tantalum molybdenum boride (TaMo₂B₂) [P4/mbm]
functional: r²SCAN
spin polarisation of the current, negative for the minority spin: 0.00 %
lowest plasma frequency of any direction: 4.55 eV
highest plasma frequency of any direction: 5.27 eV
resistivity times mean free path: 10.4 10⁻¹⁶ Ω m²
resistivity times mean free path, along the best axis: 10.3 10⁻¹⁶ Ω m²
resistivity times mean free path, along the worst axis: 10.7 10⁻¹⁶ Ω m²

sodium tin arsenide (NaSn₂As₂) [R3̄m]
functional: r²SCAN
spin polarisation of the current, negative for the minority spin: 0.00 %
lowest plasma frequency of any direction: 1.93 eV
highest plasma frequency of any direction: 2.99 eV
resistivity times mean free path: 34.7 10⁻¹⁶ Ω m²
resistivity times mean free path, along the best axis: 29.1 10⁻¹⁶ Ω m²
resistivity times mean free path, along the worst axis: 56.0 10⁻¹⁶ Ω m²

copper silicide (Cu₅Si₃) [Pbam]
functional: r²SCAN
spin polarisation of the current, negative for the minority spin: 0.00 %
lowest plasma frequency of any direction: 4.86 eV
highest plasma frequency of any direction: 7.24 eV
resistivity times mean free path: 11.0 10⁻¹⁶ Ω m²
resistivity times mean free path, along the best axis: 8.5 10⁻¹⁶ Ω m²
resistivity times mean free path, along the worst axis: 18.6 10⁻¹⁶ Ω m²

rocksalt yttrium monosulphide
functional: r2SCAN+rVV10
spin polarisation of the current, negative for the minority spin: 0.00 %
root-mean-square Fermi velocity: 9.34 10⁵ m/s
lowest plasma frequency of any direction: 6.99 eV
resistivity times mean free path: 9.9 10⁻¹⁶ Ω m²
resistivity times mean free path, along the best axis: 9.9 10⁻¹⁶ Ω m²
resistivity times mean free path, along the worst axis: 9.9 10⁻¹⁶ Ω m²

Co3Ga2Al2 [R-3m]
functional: r²SCAN
spin polarisation of the current, negative for the minority spin: 0.00 %
lowest plasma frequency of any direction: 2.30 eV
highest plasma frequency of any direction: 3.42 eV
resistivity times mean free path: 18.8 10⁻¹⁶ Ω m²
resistivity times mean free path, along the best axis: 15.9 10⁻¹⁶ Ω m²
resistivity times mean free path, along the worst axis: 29.6 10⁻¹⁶ Ω m²

intermetallic Pd₄Ag₃ [Immm]
functional: r²SCAN
spin polarisation of the current, negative for the minority spin: 0.00 %
lowest plasma frequency of any direction: 4.67 eV
highest plasma frequency of any direction: 6.33 eV
resistivity times mean free path: 11.4 10⁻¹⁶ Ω m²
resistivity times mean free path, along the best axis: 7.4 10⁻¹⁶ Ω m²
resistivity times mean free path, along the worst axis: 17.3 10⁻¹⁶ Ω m²

copper zinc silicide (Cu₅ZnSi) [P4/mmm]
functional: r²SCAN
spin polarisation of the current, negative for the minority spin: 0.00 %
lowest plasma frequency of any direction: 6.62 eV
highest plasma frequency of any direction: 7.84 eV
resistivity times mean free path: 9.2 10⁻¹⁶ Ω m²
resistivity times mean free path, along the best axis: 8.5 10⁻¹⁶ Ω m²
resistivity times mean free path, along the worst axis: 11.0 10⁻¹⁶ Ω m²

yttrium nickel germanide (Y₃Ni₆Ge₂) [Im3̄m]
functional: r²SCAN
spin polarisation of the current, negative for the minority spin: 0.00 %
lowest plasma frequency of any direction: 1.34 eV
highest plasma frequency of any direction: 1.34 eV
resistivity times mean free path: 63.8 10⁻¹⁶ Ω m²
resistivity times mean free path, along the best axis: 63.8 10⁻¹⁶ Ω m²
resistivity times mean free path, along the worst axis: 63.8 10⁻¹⁶ Ω m²

niobium silicide (Nb₆Si₅) [Ibam]
functional: r²SCAN
spin polarisation of the current, negative for the minority spin: 0.00 %
lowest plasma frequency of any direction: 2.01 eV
highest plasma frequency of any direction: 2.94 eV
resistivity times mean free path: 23.6 10⁻¹⁶ Ω m²
resistivity times mean free path, along the best axis: 18.9 10⁻¹⁶ Ω m²
resistivity times mean free path, along the worst axis: 33.0 10⁻¹⁶ Ω m²